Calculated properties

We ran r2SCAN+rVV10 with HSE06 band edges on P-4m2 AlInAs2(112) [zincblende (110)] on Ia-3d Y3Al5O12(110) and found that its band offset VBM(AlInAs2) − VBM(Y3Al5O12) is 3.41 eV and its band offset CBM(AlInAs2) − CBM(Y3Al5O12) is -1.44 eV.

When AlGa4NP4 (space group R3m) (-4.5% biaxial strain in the (0001) plane) is calculated with HSE06, the strain along the (0001) plane normal is 2.152 %.

We ran r2SCAN+rVV10 on C10H16O4S2 (space group P-1, triclinic) and found that its hole effective mass at 13° from the a axis is 1.8 mₑ, its mh* (15° from b) is 6.0 mₑ and its hole effective mass mh* at 15° from the (001) normal is 17 mₑ.

We ran r²SCAN on Au2 Ga4 Pd1 (space group C2/m, monoclinic) and found that its density of states at the Fermi energy including spin-orbit interaction is 0.26 per eV per atom.

We ran r²SCAN on Ca2 Pd3 Zn1 (space group R-3m, rhombohedral) and found that its plasma frequency is 4.44 eV, its r.m.s. Fermi speed is 6.92 ×10⁵ m/s, its figure of merit ρ0λ is 18.4 ×10⁻¹⁶ Ω m², its minimum plasma energy ħω_p is 3.99 eV, its Drude plasma energy (maximum over directions) is 5.23 eV and its product of resistivity and electron mean free path along the most favourable axis is 14.6 ×10⁻¹⁶ Ω m².

We ran r²SCAN on Ir1 La1 O6 Sr2 (space group R-3, rhombohedral) and found that its La quadrupolar coupling magnitude is 59.7 MHz, its highest zero-field quadrupole resonance frequency of the La nuclei is 12.8 MHz, its Vzz at the O nucleus is 6.95 ×10²¹ V/m², its η of the EFG at O is 0.12, its O quadrupolar coupling magnitude is 4.30 MHz and its highest zero-field quadrupole resonance frequency of the O nuclei is 1.29 MHz.

When Al1 Br7 Zr1 (space group Pc, monoclinic) is calculated with r2SCAN+rVV10, the CBM effective mass is 9.60 mₑ.

We ran r²SCAN on B1 Pt3 Sr1 Zn1 (space group P6/mmm, hexagonal) and found that its Vzz at the Zn nucleus is -7.50 ×10²¹ V/m², its η of the EFG at Zn is 0.00, its Zn quadrupolar coupling magnitude is 22.1 MHz and its highest zero-field quadrupole resonance frequency of the Zn nuclei is 6.64 MHz.